Formula & Symmetry & Functional & Volume [Å³/atom] \\
\hline
ErAlF6 & Fm-3m & r²SCAN+rVV10 & 15.2 \\